N$_{i}$ in Sr$_2$PO$_3$N (space group Pnma) was studied in r2SCAN with HSE06 band edges, where its number of unpaired electrons in the +2 charge state equals 1, its number of unpaired electrons in the 0 charge state equals 1, its number of unpaired electrons in the -1 charge state equals 0.00 and its number of unpaired electrons in the -3 charge state equals 0.00.

Within DFT-r2SCAN, Bi2IrZr4 (space group I4/mcm, No. 140) is found to have an ε$_2$^inter(3 eV) of 14 and an ε$_2$^inter(5 eV) of 14.

pyrochlore Y2Ti2O7 (space group Fd-3m) was studied in derived from DFT (r2SCAN), where its band gap of the r2SCAN starting point for G0W0 equals 3.33 eV.

Within DFT-r2SCAN, Sr$_2$Ag$_3$AuGa$_4$ (space group P$\bar{4}$m2) is found to have an unscreened Drude plasma energy of 5.30 eV, an unscreened plasma energy (minimum over polarisation directions) of 3.24 eV, an energy of the lowest plasmon mode of 11.48 eV, a quasi-static Q$_{LSPR}$ (−ε$_1$/ε$_2$) at 633 nm of 1.2, a solar-weighted absorptance of an optically thick sample of 27 % and a VLT (10 nm film) of 35 %.